Simulation summary

We ran r2SCAN meta-GGA on Li2CaGeO4 (I-42m) and found that its cell volume V (Z = 2) is 172.8 Å³.
We ran PBEsol, at 300 K with vibrations, on the crystal relaxed again in that on ferroelectric sodium nitrite and found that its cell volume V (Z = 2) is 112.2 Å³ and its volume per atom is 14.03 Å³.
When LuHBr (#166) is calculated with DFT (PBE), the cell volume V (hexagonal axes) is 380.2 Å³ and the number of atoms in the cell is 18.
When Ca2CuNiN2 (#136) is calculated with DFT (PBEsol), the cell volume V (Z = 2) is 175.2 Å³.